hexagonal Er3BeCrS7 [#173] by r2SCAN -> ΔE to next VB (same spin) 0.00 eV
amorphous W79Si21 alloy by r2SCAN (remark: a learned potential made the glass) -> density 16.172 g/cc, average number of nearest neighbors per atom 12.49, mean bond length 2.824 Å, formation energy per atom 0.216 eV/atom
cubic pyrochlore Sc2Ge2O7 by PBE0 -> computed band gap 6.39 eV
La2Zn4InSi3 [P-4m2] by r2SCAN -> ΔEf -0.44 eV/atom
rhombohedral MgZnSe2 [#160], Se vacancy, Wyckoff 3a (0, 0, 0.13), at the chemical potential limit that most favors the defect by r²SCAN+rVV10 with HSE06 band edges (remark: further charges may be stable) -> E_f(q = +2, EF = E_VBM) -0.83 eV, E_f(q = +1, EF = E_VBM) 1.17 eV, E_f(q = 0, EF = E_VBM) 2.61 eV, E_f(q = -1, EF = E_VBM) 5.27 eV, E_f(q = -2, EF = E_VBM) 7.90 eV
P-31m Ta2N(11-2-1) on P-3m1 Ta2C(01-11) by r²SCAN+rVV10 -> interfacial work of separation 5.62 J/m², shortest film–substrate distance 2.15 Å, V_CPD -0.22 eV
hexagonal YInSeS [#187] by r²SCAN+rVV10 -> average Bader volume of Y 14.8 Å³, average Bader volume of In 28.3 Å³, average Bader volume of Se 33.0 Å³, average Bader volume of S 30.2 Å³
trigonal K3InNb2O8 [#164] by r2SCAN -> electron band mass 1.02 m_e
monoclinic Pd2Au3In2 [#12] by r2SCAN -> partial DOS of Pd 4d states at EF per eV and Pd atom 0.19, partial DOS of Au 5d states at EF per eV and Au atom 0.077, partial DOS of In 5s states at EF per eV and In atom 0.11, partial DOS of In 5p states at EF per eV and In atom 0.34
TiVSi2As2 [P4mm] by r2SCAN -> main component Vzz of the EFG tensor at Ti -1.01 ×10²¹ V/m², asymmetry parameter of the electric field gradient at Ti 0.00, Ti quadrupolar coupling magnitude 6.01 MHz, position of the highest-frequency peak in the titanium NQR spectrum 1.29 MHz, main component Vzz of the EFG tensor at V -3.62 ×10²¹ V/m², asymmetry parameter of the electric field gradient at V 0.00
monoclinic Bi2S2Te [#12], uniaxially strained by -0.75% along [100] by PBE0 -> computed Eg (direct) 2.322 eV
rhombohedral Rb4YNp3S8 [#166] by r²SCAN+rVV10 -> shortest Y–S bond length 2.78 Å, shortest Np–S bond length 2.82 Å, shortest Rb–S bond length 3.31 Å